Simulation summary

Task: estimate the r2SCAN result for CuNa₂P (#63).
Answer: single-crystal elastic constant C44 43.2 GPa, single-crystal elastic constant C55 15.7 GPa and single-crystal elastic constant C66 11.9 GPa

Task: estimate the r2SCAN+rVV10 result for C4H9ClO2S (P21/c).
Answer: single-crystal elastic constant C44 11.5 GPa, single-crystal elastic constant C55 5.6 GPa, single-crystal elastic constant C66 4.6 GPa, single-crystal elastic constant C15 -1.1 GPa, single-crystal elastic constant C25 -4.9 GPa and single-crystal elastic constant C35 -3.4 GPa

Task: estimate the r2SCAN+U result for CeAsO4 (P21/c).
Answer: single-crystal elastic constant C46 -10.1 GPa

Task: estimate the r2SCAN result for Al₃LaSi (#107).
Answer: single-crystal elastic constant C11 113 GPa, single-crystal elastic constant C12 58.7 GPa, single-crystal elastic constant C13 60.4 GPa, single-crystal elastic constant C33 133 GPa, single-crystal elastic constant C44 29.8 GPa and single-crystal elastic constant C66 48.8 GPa

Q: What does r2SCAN+rVV10 give for InTlRb₂Cl₆ (#14)?
A: The single-crystal elastic constant C44 is 7.0 GPa, the single-crystal elastic constant C55 is 5.1 GPa, the single-crystal elastic constant C66 is 10.4 GPa, the single-crystal elastic constant C15 is -0.1 GPa, the single-crystal elastic constant C25 is 0.7 GPa and the single-crystal elastic constant C35 is -5.5 GPa.

Q: What does r2SCAN give for Al₂La₂Ge (#63)?
A: The single-crystal elastic constant C44 is 44.1 GPa, the single-crystal elastic constant C55 is 64.2 GPa and the single-crystal elastic constant C66 is 43.9 GPa.

Task: estimate the r2SCAN result for Pd₃IrV₂ (#25).
Answer: single-crystal elastic constant C44 120 GPa, single-crystal elastic constant C55 45.5 GPa and single-crystal elastic constant C66 127 GPa

Task: estimate the r2SCAN result for PdFe₄Ti (#216).
Answer: single-crystal elastic constant C11 246 GPa, single-crystal elastic constant C12 115 GPa and single-crystal elastic constant C44 88.6 GPa

Task: estimate the r2SCAN+rVV10 result for C₁₅H₁₇N₃O (#2).
Answer: single-crystal elastic constant C44 5.8 GPa, single-crystal elastic constant C55 6.5 GPa, single-crystal elastic constant C66 6.4 GPa, single-crystal elastic constant C14 2.1 GPa, single-crystal elastic constant C15 -3.3 GPa and single-crystal elastic constant C16 0.6 GPa

Task: estimate the r2SCAN result for TiAgF₆ (#2).
Answer: single-crystal elastic constant C24 -11.3 GPa, single-crystal elastic constant C25 -9.5 GPa, single-crystal elastic constant C26 1.6 GPa, single-crystal elastic constant C34 9.2 GPa, single-crystal elastic constant C35 5.7 GPa and single-crystal elastic constant C36 2.1 GPa

Q: What does r2SCAN give for Pt₄YLa₃ (#2)?
A: The single-crystal elastic constant C24 is -3.8 GPa, the single-crystal elastic constant C25 is -2.0 GPa, the single-crystal elastic constant C26 is 5.0 GPa, the single-crystal elastic constant C34 is 2.7 GPa, the single-crystal elastic constant C35 is 3.6 GPa and the single-crystal elastic constant C36 is -4.7 GPa.

Q: What does r2SCAN+rVV10 give for Ti₂TeSe₃ (#12)?
A: The single-crystal elastic constant C46 is -8.8 GPa.

Q: What does r2SCAN give for SrLa2ZrO6 (R3)?
A: The single-crystal elastic constant C15 is 9.4 GPa.

Task: estimate the r2SCAN+rVV10 result for BAsO₃ (#2).
Answer: single-crystal elastic constant C45 7.5 GPa, single-crystal elastic constant C46 -0.8 GPa and single-crystal elastic constant C56 1.7 GPa

Q: What does r2SCAN give for Rh₅MnMg₄ (#123)?
A: The single-crystal elastic constant C11 is 202 GPa, the single-crystal elastic constant C12 is 103 GPa, the single-crystal elastic constant C13 is 101 GPa, the single-crystal elastic constant C33 is 202 GPa, the single-crystal elastic constant C44 is 86.0 GPa and the single-crystal elastic constant C66 is 85.8 GPa.

Task: estimate the r2SCAN+rVV10 result for C₁₈H₂₈Br₂ (#2).
Answer: single-crystal elastic constant C44 5.2 GPa, single-crystal elastic constant C55 8.8 GPa, single-crystal elastic constant C66 9.4 GPa, single-crystal elastic constant C14 1.2 GPa, single-crystal elastic constant C15 4.4 GPa and single-crystal elastic constant C16 7.2 GPa

Task: estimate the r2SCAN+rVV10 result for Sr₆Te₅ (#12).
Answer: single-crystal elastic constant C46 6.8 GPa

Task: estimate the r2SCAN+rVV10 result for Pd₂S₃ (#59) (remark: elastically unstable).
Answer: single-crystal elastic constant C11 105 GPa, single-crystal elastic constant C12 50.8 GPa, single-crystal elastic constant C13 9.5 GPa, single-crystal elastic constant C22 97.5 GPa, single-crystal elastic constant C23 6.7 GPa and single-crystal elastic constant C33 36.0 GPa

Task: estimate the r2SCAN result for Ti₃O₃N₂ (#36).
Answer: single-crystal elastic constant C44 92.0 GPa, single-crystal elastic constant C55 112 GPa and single-crystal elastic constant C66 57.3 GPa

Q: What does r2SCAN+rVV10 give for C₁₀H₁₂N₄O₅S (#1)?
A: The single-crystal elastic constant C44 is 8.7 GPa, the single-crystal elastic constant C55 is 11.2 GPa, the single-crystal elastic constant C66 is 10.6 GPa, the single-crystal elastic constant C14 is 1.2 GPa, the single-crystal elastic constant C15 is -1.0 GPa and the single-crystal elastic constant C16 is -4.6 GPa.

Q: What does r2SCAN give for Ga₂ZnPdY (#119)?
A: The single-crystal elastic constant C11 is 134 GPa, the single-crystal elastic constant C12 is 75.4 GPa, the single-crystal elastic constant C13 is 90.0 GPa, the single-crystal elastic constant C33 is 149 GPa, the single-crystal elastic constant C44 is 42.4 GPa and the single-crystal elastic constant C66 is 37.1 GPa.

Task: estimate the r2SCAN result for Ga₃Ca₃Ge₃O₁₄ (#150).
Answer: single-crystal elastic constant C11 151 GPa, single-crystal elastic constant C12 87.6 GPa, single-crystal elastic constant C13 82.2 GPa, single-crystal elastic constant C33 217 GPa, single-crystal elastic constant C44 36.7 GPa and single-crystal elastic constant C14 -6.0 GPa

Q: What does r2SCAN give for NiAsF (P21)?
A: The single-crystal elastic constant C11 is 152 GPa, the single-crystal elastic constant C12 is 80.4 GPa, the single-crystal elastic constant C13 is 64.3 GPa, the single-crystal elastic constant C22 is 122 GPa, the single-crystal elastic constant C23 is 78.7 GPa and the single-crystal elastic constant C33 is 150 GPa.

Task: estimate the r2SCAN result for InCu₂Gd₂ (#127).
Answer: single-crystal elastic constant C11 115 GPa, single-crystal elastic constant C12 51.6 GPa, single-crystal elastic constant C13 60.1 GPa, single-crystal elastic constant C33 100 GPa, single-crystal elastic constant C44 50.2 GPa and single-crystal elastic constant C66 42.8 GPa

Task: estimate the r2SCAN result for TaPtSi (Pnma).
Answer: single-crystal elastic constant C11 338 GPa, single-crystal elastic constant C12 198 GPa, single-crystal elastic constant C13 160 GPa, single-crystal elastic constant C22 327 GPa, single-crystal elastic constant C23 203 GPa and single-crystal elastic constant C33 372 GPa

Task: estimate the r2SCAN result for Zn₄Pt₃Rh (#123).
Answer: single-crystal elastic constant C11 311 GPa, single-crystal elastic constant C12 107 GPa, single-crystal elastic constant C13 175 GPa, single-crystal elastic constant C33 250 GPa, single-crystal elastic constant C44 100 GPa and single-crystal elastic constant C66 18.4 GPa

Task: estimate the r2SCAN result for YPt2Au (P4/mmm).
Answer: single-crystal elastic constant C11 220 GPa, single-crystal elastic constant C12 146 GPa, single-crystal elastic constant C13 126 GPa, single-crystal elastic constant C33 248 GPa, single-crystal elastic constant C44 50.1 GPa and single-crystal elastic constant C66 80.2 GPa

Task: estimate the r2SCAN result for Al₄Zn₃MgLa₂ (#115).
Answer: single-crystal elastic constant C11 124 GPa, single-crystal elastic constant C12 33.9 GPa, single-crystal elastic constant C13 53.6 GPa, single-crystal elastic constant C33 105 GPa, single-crystal elastic constant C44 63.2 GPa and single-crystal elastic constant C66 52.6 GPa

Q: What does r2SCAN give for Mg2NbPd9 (P4/mmm)?
A: The single-crystal elastic constant C11 is 209 GPa, the single-crystal elastic constant C12 is 146 GPa, the single-crystal elastic constant C13 is 131 GPa, the single-crystal elastic constant C33 is 199 GPa, the single-crystal elastic constant C44 is 87.6 GPa and the single-crystal elastic constant C66 is 92.1 GPa.

Task: estimate the r2SCAN result for Al₂CaSiN₄ (#31).
Answer: single-crystal elastic constant C44 72.0 GPa, single-crystal elastic constant C55 118 GPa and single-crystal elastic constant C66 109 GPa

Q: What does r2SCAN+rVV10 give for NiY₂Sb₄ (#115)?
A: The single-crystal elastic constant C11 is 137 GPa, the single-crystal elastic constant C12 is 73.5 GPa, the single-crystal elastic constant C13 is 41.3 GPa, the single-crystal elastic constant C33 is 121 GPa, the single-crystal elastic constant C44 is 31.4 GPa and the single-crystal elastic constant C66 is 61.0 GPa.

Task: estimate the r2SCAN result for cubic langbeinite Rb₂Cd₂S₃O₁₂.
Answer: single-crystal elastic constant C11 71.0 GPa, single-crystal elastic constant C12 20.5 GPa and single-crystal elastic constant C44 20.4 GPa